First-principles data

Calculations on MgZnW2O8 (P2) (at 8 GPa) with PBE yield a cell parameter a of 4.652 angstrom, a unit-cell parameter b of 5.667 angstrom, a c of 4.910 angstrom, a crystal density of 7.510 g/cm^3, an average distance from each atom to its closest neighbor of 1.877 angstrom and a shortest Zn–X distance (X in the first shell) of 2.010 angstrom.
Calculations on wurtzite MgSe (P63mc, #186) with PBEsol yield a crystal density of 3.279 g/cm^3, an average distance from each atom to its closest neighbor of 2.569 angstrom, a cell parameter a of 4.220 angstrom, a c of 6.783 angstrom and an avg. NN distance at the Mg site (4 neighbors) of 2.571 angstrom. Experimentally, it has a = 4.145, c = 6.723 Å (hexagonal). Experimentally, MgSe (phase not stated) has a density of 4.21 g/cm³.